First-principles data

MgI<sub>2</sub> (magnesium iodide) [No. 186]
functional: DFT (LDA)
calculated band gap: 3.3 eV

Li2CdSnTe3Se [Cm]
functional: HISS+SOC
calculated band gap: 1.6 eV

Sc<sub>2</sub>BrCl<sub>3</sub> [No. 12]
functional: DFT-HSE06
calculated band gap: 0.8 eV

Sc-Co-Pd compound Sc<sub>2</sub>CoPd [No. 123]
functional: HISS
calculated band gap: 0.0 eV

Eu-Cu-Sn compound EuCu<sub>2</sub>Sn<sub>2</sub> [No. 12]
functional: DFT-r2SCAN
calculated band gap: 0.0 eV

ZnAlPS [No. 160], +2% biaxial strain in the (10-10) plane, other dimensions held
functional: PBE0-1/3
calculated band gap: 4.1 eV

V-Co compound V<sub>3</sub>Co<sub>7</sub> [No. 12]
functional: DFT-r2SCAN
calculated band gap: 0.0 eV

ScTiRuO6 [P-31c]
functional: DFT-HSE06
calculated band gap: 2.5 eV

K<sub>6</sub>Te<sub>2</sub>Se [No. 71]
functional: DFT-HSE06
calculated band gap: 2.9 eV

Ca<sub>5</sub>B<sub>3</sub>O<sub>9</sub>F [No. 8], at 6 GPa
functional: DFT-r2SCAN
calculated band gap: 5.2 eV

BaFe<sub>2</sub>C<sub>2</sub> (barium iron carbide) [No. 139], +3% biaxial strain in the (001) plane, other dimensions held
functional: DFT-r2SCAN
calculated band gap: 0.0 eV

Fr<sub>2</sub>CuAsS<sub>4</sub> [No. 2]
functional: r²SCAN+rVV10
calculated band gap: 1.3 eV